Task: estimate the r2SCAN result for tetragonal GaIn4IrY in P4/mmm.
Answer: electrons per atom (filled shells, Y 4d) 2.4, band centre from the Fermi level (filled shells, Y 4d) -2.59 eV, electrons per atom (filled shells, Ir 5d) 8.2, band centre from the Fermi level (filled shells, Ir 5d) -2.84 eV, electrons per atom (filled shells, In 5s) 1.1 and band centre from the Fermi level (filled shells, In 5s) -6.12 eV

Q: What does r2SCAN give for Ca3SnN in Pm-3m?
A: The magnetisation is 0.044 T and the spin polarisation at Fermi level is -34 %.

Q: What does r²SCAN+rVV10 give for H3PO4 in P21/c?
A: The energy above hull is 0.0 meV/atom, the cohesive energy is 4.38 eV/atom and the density is 2.15 g/cm³.
Experimentally, H3PO4 (P21/c) has a cohesive energy of 3243.3 kJ/mol, or 4.2018 eV per atom (enthalpy of atomisation at 298.15 K) and a density of 2 g/cm³ (flotation).

Q: What does r2SCAN give for orthorhombic Co4FePt3 in Immm?
A: The magnetisation is 1.36 T and the spin polarisation at Fermi level is -65 %.

Q: What does r²SCAN+rVV10 give for Ba4SbPCl2 in P2/m?
A: The distance to the next valence band is 0.17 eV.

Q: What does r2SCAN give for skutterudite EuRu4Sb12?
A: The shear modulus is 50.9 GPa, the Young's modulus is 131 GPa, the Poisson ratio is 0.28, the density is 8.22 g/cm³, the hydrostatic bulk modulus is 101 GPa and the universal anisotropy index is 0.34.

Q: What does r2SCAN give for the (011) surface of Fe4Ni in Fmmm?
A: The work function is 4.38 eV.

Task: estimate the r2SCAN result for tetragonal Au5Cu2Zn in I4/mmm.
Answer: electrons per atom (filled shells, Cu 3d) 9.8, band centre from the Fermi level (filled shells, Cu 3d) -2.50 eV, electrons per atom (filled shells, Au 5d) 9.8, band centre from the Fermi level (filled shells, Au 5d) -4.80 eV, electrons per atom (filled shells, Zn 3d) 10 and band centre from the Fermi level (filled shells, Zn 3d) -7.72 eV

Task: estimate the r²SCAN+rVV10 result for triclinic C12H8IN3 in P-1.
Answer: elastic constant (C44) 3.3 GPa, elastic constant (C55) 4.1 GPa, elastic constant (C66) 5.6 GPa, elastic constant (C14) 0.5 GPa, elastic constant (C15) 1.8 GPa and elastic constant (C16) 0.2 GPa

Q: What does r²SCAN + SOC give for n-type carriers in monoclinic B3H4Na3O8 in Cc?
A: The Seebeck coefficient at 900 K (doping 1e+18 per cm³) is -560 μV/K, the Seebeck coefficient at 900 K (doping 1e+19 per cm³) is -363 μV/K and the Seebeck coefficient at 900 K (doping 1e+20 per cm³) is -177 μV/K.

Q: What does r²SCAN+rVV10 give for amorphous Ge32As7Se61 (remark: a learned potential made the glass; this method failed its lab check; its conductivities tend to be low)?
A: The Allen-Feldman thermal conductivity at 300 K is 0.163 W/(m K) and the thermal diffusivity at 300 K is 0.124 mm²/s.

Task: estimate the B3LYP result for cubic cadmium fluoride.
Answer: Debye temperature 310 K
When it is measured, the Debye temperature is 322.7 K (fluorite, 295 K, from elastic constants, Hill average of single-crystal constants, ultrasonic pulse).